With r²SCAN, we obtain for KBe4GeAs2 (P4mm) a volume of the unit cell (Z = 1) of 138.6 Å³ and a volume per atom of 17.33 Å³.

With GGA-PBE, we obtain for SiPb (Fm-3m) a unit cell volume (Z = 4) of 201.5 Å³.